Task: estimate the r²SCAN result for MnAl (Pm-3m) (remark: doubtful).
Answer: unit cell volume 27.71 Å³, number of formula units Z 1 and volume per atom 13.85 Å³

Q: What does GGA-PBEsol give for In5BN5P (Cm)?
A: The volume of the conventional unit cell is 362.5 Å³ and the number of formula units Z is 2.

Task: estimate the r2SCAN+rVV10 result for H2NiO2 (P-3m1).
Answer: cell volume 37.18 Å³ and number of formula units Z 1

Task: estimate the PBE+D3 result for In5As4Sb (Cm).
Answer: volume of the unit cell (20 atoms) 612.2 Å³

Q: What does r²SCAN give for Ag2Zn7 (Cmcm)?
A: The unit cell volume (36 atoms) is 529.6 Å³.

Q: What does PET-MAD-S 1.6 (machine-learned potential) give for Cu5HF4 (R-3m)?
A: The unit-cell volume (hexagonal axes, 30 atoms) is 298.0 Å³.

Task: estimate the r²SCAN result for TaW7 (Cmmm).
Answer: unit cell volume (16 atoms) 257.7 Å³ and volume per atom 16.11 Å³

Q: What does HSE06+D3 give for Mn3Sn (P63/mmc) (remark: D3 may have made this false)?
A: The volume of the unit cell (Z = 2) is 139.6 Å³.

Q: What does r²SCAN give for U2B2C (I4/mmm)?
A: The volume of the conventional unit cell (10 atoms) is 141.6 Å³.

Task: estimate the DFT-LDA result for Co5Ga8 (I-43m).
Answer: unit cell volume 626.1 Å³, number of formula units Z 4 and volume per atom 12.04 Å³

Q: What does r²SCAN give for Nb4VBeZn2 (I4/mcm)?
A: The unit cell volume is 492.8 Å³ and the number of formula units Z is 4.

Q: What does r2SCAN+rVV10 give for C14H14O3 (P21)?
A: The unit cell volume (62 atoms) is 561.7 Å³.

Q: What does r2SCAN+U give for Ra2CrNpO6 (Fm-3m)?
A: The unit-cell volume (Z = 4) is 592.4 Å³.

Task: estimate the GGA-PBEsol result for Tb4GaSbS9 (Aea2).
Answer: unit-cell volume (120 atoms) 2551 Å³

Task: estimate the HSE result for SnNi4S4 (I-42m).
Answer: cell volume 293.7 Å³, number of formula units Z 2 and volume per atom 16.31 Å³

Task: estimate the r2SCAN+rVV10 result for Ag9GaTe2S4 (P213).
Answer: volume of the conventional unit cell 1341 Å³ and number of formula units Z 4

Q: What does PET-MAD-S 1.6 (machine-learned potential) give for hexagonal close-packed Zn (remark: doubtful: it relaxed to a cell whose proportions differ from the given one's by over 8%)?
A: The cell volume is 30.21 Å³, the number of atoms in the cell is 2 and the volume per atom is 15.10 Å³.

Task: estimate the r2SCAN+U result for TlFe3F9 (Amm2).
Answer: cell volume 388.4 Å³, number of formula units Z 2 and volume per atom 14.94 Å³

Task: estimate the MACE-MPA-0 (machine-learned potential) result for La2PbGeO6 (I4/m).
Answer: unit cell volume 292.4 Å³ and number of atoms in the cell 20

Task: estimate the WC result for MgScZr (I4mm).
Answer: unit-cell volume (Z = 2) 135.5 Å³

Q: What does rVV10 give for SrCaI3Br (C2/m)?
A: The unit cell volume is 980.8 Å³ and the number of atoms in the cell is 24.

Task: estimate the GGA-PBE result for HfZrTiN3 (Imm2).
Answer: unit cell volume 134.7 Å³, number of atoms in the cell 12 and volume per atom 11.23 Å³

Task: estimate the r²SCAN result for Ga6N3PAs2 (P31m).
Answer: unit cell volume (Z = 1) 195.7 Å³

Task: estimate the WC result for Li3N (Pm-3m).
Answer: unit cell volume 59.88 Å³, number of formula units Z 1 and volume per atom 14.97 Å³

Q: What does vdW-DF2 give for Cd4SSeTe2 (C2/m)?
A: The cell volume V is 456.9 Å³ and the number of formula units Z is 2.

Q: What does HSE give for Rb2SrCdSb2 (P-4m2)?
A: The unit cell volume is 236.3 Å³ and the number of atoms in the cell is 6.

Task: estimate the PET-MAD-S 1.6 (machine-learned potential) result for GaAlPN (Pmm2).
Answer: volume of the unit cell (Z = 1) 60.35 Å³

Q: What does SevenNet-0 (machine-learned potential) give for Ta2O5 (Pbam)?
A: The unit-cell volume is 259.7 Å³, the number of formula units Z is 2 and the volume per atom is 18.55 Å³.

Task: estimate the PBEsol+D3(BJ) result for cubic LaAlO3 (Pm-3m).
Answer: unit cell volume 52.94 Å³, number of formula units Z 1 and volume per atom 10.59 Å³

Q: What does r²SCAN give for Y3ScP4 (R-3m)?
A: The unit-cell volume (hexagonal axes) is 1051 Å³ and the number of formula units Z is 6.

Q: What does r²SCAN give for Heusler NbCo2Al (Fm-3m)?
A: The unit cell volume (Z = 4) is 209.7 Å³.

Q: What does r²SCAN give for InGaAlSb3 (Pmm2)?
A: The cell volume (12 atoms) is 372.7 Å³.